Computed values

PtO₂ in P6₃mc / r²SCAN+rVV10 and r²SCAN / elastic constant (C11): 391 GPa / elastic constant (C12): 117 GPa / elastic constant (C13): 37.1 GPa / elastic constant (C33): 60.1 GPa / elastic constant (C44): 21.4 GPa
TiGaAl in I4₁/amd, neutral Ti-on-Al antisite (Ti(Al)), cell size N_atoms = 24 / DFT-r2SCAN / density of states within about 0.4 eV of the Fermi level: 0.509 states/eV per atom
FeTa₃N₆ in P1̄ / DFT-r2SCAN / largest atomic moment: 3.46 μB / magnetisation: 0.00 T / lead of parallel spins over the best other order: -151 meV per magnetic atom
C₁₀H₁₀BrNO₃S in P1̄ / r²SCAN+rVV10 / computed least direct gap: 2.53 eV
Fr₂NaInCl₆ in Fm3̄m / r²SCAN+SOC / r2SCAN gap with the coupling: 3.73 eV
LiY₂AuO₂Te₂ in P4̄m2 / MACE-MPA-0 (machine-learned potential) / shear modulus (Hill average): 27.75 GPa / Young's modulus (Hill average): 73.09 GPa / elastic constant C11: 118.1 GPa / elastic constant C12: 45.62 GPa / elastic constant C13: 46.61 GPa / elastic constant C33: 89.45 GPa
fibrous red P in P1̄, Ge substitutional (Ge(P)), Wyckoff position 2i (0.29, 0.37, 0.33) / r²SCAN+rVV10 with HSE06 band edges / emission width at 300 K (electron capture at charge 0): 0.29 eV
PdNiO₂ in R3̄m, (0001)-plane biaxial strain: +1% / r²SCAN+SOC / volume: 11 Å³ per atom
TiTaGe in P4/nmm / PBEsol+DMFT / largest lasting moment of a d shell in the paramagnet: 0.197 μB / largest instantaneous moment of a d shell: 1.650 μB / mass enhancement of the quasiparticles: 1.183
SrMnF₆ in R3̄ / r²SCAN+U / quadrupole coupling size (Mn): 1.95 MHz / highest NQR line (Mn): 0.586 MHz / field gradient Vzz (F): 13.6 ×10²¹ V/m² / field gradient's asymmetry (F): 0.10
Y2Ag in I4/mcm / DFT-r2SCAN / resistivity times mean free path, ρλ (along c): 10.44 10⁻¹⁶ Ω m²
cubic Sc₂O₃ in Ia3̄, vacancy–Si complex (V(Sc)–Si(Sc)) / DFT-HSE06 / net spin moment (charge -2): 0 μB / net spin moment (charge -4): 0 μB